[PBEsol+DMFT] orthorhombic TaV2Ni6Zn3 in #65: electronic heat capacity coefficient γ = 23.80 mJ/(mol K²)
[PBEsol+DMFT] Pd5Al in Pmmn: electronic heat capacity coefficient γ = 8.946 mJ/(mol K²)
[PBEsol+DMFT] tetragonal ordered Hf2.5Ti0.5Si2 in #83: electronic heat capacity coefficient γ = 9.895 mJ/(mol K²)
[PBEsol+DMFT] IrCo2AlGa2 in I4mm: electronic heat capacity coefficient γ = 11.796 mJ/(mol K²)
[PBEsol+DMFT] (001)-oriented cubic V4SiSe8 surface in #216, d_slab = 10.0 Å: electronic heat capacity coefficient γ = 91.36 mJ/(mol K²)
[PBEsol+DMFT] tetragonal Sr2Ti2O5 in #123: electronic heat capacity coefficient γ = 11.709 mJ/(mol K²)
[PBEsol+DMFT] (11-20)-oriented trigonal MgLaNi2P2 surface in #164, d_slab = 5.9 Å: electronic heat capacity coefficient γ = 8.886 mJ/(mol K²)
[PBEsol+DMFT] Ta2Nb2Ir in Fmmm: electronic heat capacity coefficient γ = 7.780 mJ/(mol K²)
[PBEsol+DMFT] orthorhombic RuIn2 in #70, external pressure of 3 GPa: electronic heat capacity coefficient γ = 0.606 mJ/(mol K²)
[PBEsol+DMFT] (001)-oriented orthorhombic Ti2ZnO surface in #63, d_slab = 6.2 Å: electronic heat capacity coefficient γ = 9.948 mJ/(mol K²)
[PBEsol+DMFT] monoclinic VSn2S2Te2Se2 in #12: electronic heat capacity coefficient γ = 28.674 mJ/(mol K²)
[PBEsol+DMFT] Co2Pt3Cu in P4/mmm: electronic heat capacity coefficient γ = 104.16 mJ/(mol K²)
[PBEsol+DMFT] tetragonal TaVSi2As2 in #99: electronic heat capacity coefficient γ = 5.976 mJ/(mol K²)
[PBEsol+DMFT] tetragonal Lu3Ni2O6 in #139: electronic heat capacity coefficient γ = 18.72 mJ/(mol K²)
[PBEsol+DMFT] trigonal DyV2O6 in #162: electronic heat capacity coefficient γ = 60.669 mJ/(mol K²)
[PBEsol+DMFT] NbIr in P4/mmm, -1% uniaxial strain along [100]: electronic heat capacity coefficient γ = 4.086 mJ/(mol K²)
[PBEsol+DMFT] trigonal IrNi3Se8 in #164, sheet, number of layers: 1: electronic heat capacity coefficient γ = 19.63 mJ/(mol K²)
[PBEsol+DMFT] SrRuO3 in Imma: electronic heat capacity coefficient γ = 38.285 mJ/(mol K²); vs lab value: SrRuO3 (Pnma): Sommerfeld coefficient = 33 mJ/(mol K²)
[PBEsol+DMFT] rhombohedral Co2Pt2Ni3 in #166: electronic heat capacity coefficient γ = 156.10 mJ/(mol K²)
[PBEsol+DMFT] Mo3Co3Pt2 in Pmm2: electronic heat capacity coefficient γ = 71.056 mJ/(mol K²)
[PBEsol+DMFT] orthorhombic TiNb in #59: electronic heat capacity coefficient γ = 9.900 mJ/(mol K²); vs lab value: Ti0.5Nb0.5 (alloy, Im-3m): Sommerfeld coefficient = 10.66 mJ/(mol K²) (normal state, low-temperature specific heat)
[PBEsol+DMFT] L12 TiNi3 in #221: electronic heat capacity coefficient γ = 3.484 mJ/(mol K²)
[PBEsol+DMFT] orthorhombic NiPd3 in #65, at the lattice parameters of PtPd3: electronic heat capacity coefficient γ = 15.352 mJ/(mol K²)
[PBEsol+DMFT] monoclinic Cr3NiP4 in #6: electronic heat capacity coefficient γ = 33.144 mJ/(mol K²)